Simulation summary

DFT-HSE06 run on NaCl-type magnesium telluride finished: unit-cell volume (Z = 4) = 207.9 Å³
MACE-MPA-0 (machine-learned potential) run on CuAl2O4 (P-42m) finished: unit-cell volume = 84.46 Å³, number of formula units Z = 1, volume per atom = 12.07 Å³
DFT-PBEsol run on Ti5CoIn2N2 (I4/mmm) (remark: not the ground state) finished: unit-cell volume (Z = 2) = 274.5 Å³
DFT-HSE06 run on MgAl2Ti3O10 (Amm2) finished: unit-cell volume (Z = 2) = 342.4 Å³, volume per atom = 10.70 Å³
vdW-DF2 run on LaBi (Fm-3m) finished: unit-cell volume (8 atoms) = 320.5 Å³, volume per atom = 40.07 Å³
r²SCAN+rVV10 run on LiGd2S3 (C2/c) finished: unit-cell volume (Z = 4) = 502.1 Å³
DFT-r2SCAN run on YScCd (I4mm) finished: unit-cell volume = 155.1 Å³, number of formula units Z = 2, volume per atom = 25.85 Å³
PET-OMAD-S (machine-learned potential) run on SrLu2H8 (P4/mmm) finished: unit-cell volume = 143.4 Å³, number of formula units Z = 1, volume per atom = 13.03 Å³
DFT-PBEsol run on AgAuSe (Cmcm) finished: unit-cell volume = 260.8 Å³, number of formula units Z = 4, volume per atom = 21.73 Å³
MACE-MPA-0 (machine-learned potential) run on FeIr3 (Fmmm) finished: unit-cell volume = 223.5 Å³, number of atoms in the cell = 16
DFT (LDA) run on GaBAsP (R3m) finished: unit-cell volume (hexagonal axes) = 200.2 Å³, number of formula units Z = 3, volume per atom = 16.68 Å³
rVV10 run on Zr2VSe3Te3 (P3m1) finished: unit-cell volume (Z = 1) = 243.6 Å³, volume per atom = 27.07 Å³
revPBE0 run on CsRb2KH4 (Cmmm) finished: unit-cell volume (16 atoms) = 463.0 Å³, volume per atom = 28.94 Å³
DFT-r2SCAN run on LaAlGe (I41md) finished: unit-cell volume (12 atoms) = 282.0 Å³
MACE-MPA-0 (machine-learned potential) run on CoCu3Al8 (C222) finished: unit-cell volume (Z = 2) = 349.4 Å³
DFT-PBEsol run on HfTiFe2 (P4/mmm) finished: unit-cell volume = 54.72 Å³, number of formula units Z = 1
DFT-r2SCAN run on Hf2ZrO (Cc) finished: unit-cell volume (Z = 4) = 277.8 Å³
DFT-PBE run on CdZnSn2O6 (R3) finished: unit-cell volume (hexagonal axes) = 378.1 Å³, number of formula units Z = 3, volume per atom = 12.60 Å³
DFT-r2SCAN run on Ba8SrCa3N4Bi4 (I4/mmm) finished: unit-cell volume = 1249 Å³, number of formula units Z = 2
HSE06+D3 run on ZnGaPS (R3m) finished: unit-cell volume (hexagonal axes) = 234.2 Å³, number of atoms in the cell = 12
DFT-PBE run on MgCNi3 (Pm-3m) finished: unit-cell volume (5 atoms) = 55.73 Å³, volume per atom = 11.15 Å³
DFT (LDA) run on AuSn4 (I41/a) finished: unit-cell volume (20 atoms) = 498.3 Å³
DFT-r2SCAN run on Ag2ZnSiS2Te2 (C2) finished: unit-cell volume (32 atoms) = 806.8 Å³, volume per atom = 25.21 Å³
vdW-DF2 run on Mg3MoP4 (Pmn21) finished: unit-cell volume (16 atoms) = 403.9 Å³
rev-vdW-DF2 run on AsTeCl (C2/m) finished: unit-cell volume (12 atoms) = 321.8 Å³
DFT-r2SCAN run on NaBeH3 (P21) finished: unit-cell volume = 104.1 Å³, number of atoms in the cell = 10
PBE+U run on Ag4MnVO6 (C2/c) finished: unit-cell volume (Z = 4) = 658.6 Å³
PET-MAD-S 1.6+D3(BJ) (machine-learned potential) run on Rb2AgCl7 (I4/mmm) finished: unit-cell volume = 587.7 Å³, number of atoms in the cell = 20, volume per atom = 29.39 Å³
DFT-r2SCAN run on NaLiCl2 (P4/mmm) finished: unit-cell volume = 78.08 Å³, number of formula units Z = 1
DFT-r2SCAN run on Zr3RhCu2Al3 (P-62m) finished: unit-cell volume = 151.1 Å³, number of formula units Z = 1, volume per atom = 16.79 Å³
GFN1-xTB (tight binding) run on In5PAs4 (I-4m2) finished: unit-cell volume = 555.4 Å³, number of formula units Z = 2, volume per atom = 27.77 Å³
r²SCAN-L run on Mo2Ru (P-3m1) finished: unit-cell volume = 91.54 Å³, number of formula units Z = 2, volume per atom = 15.26 Å³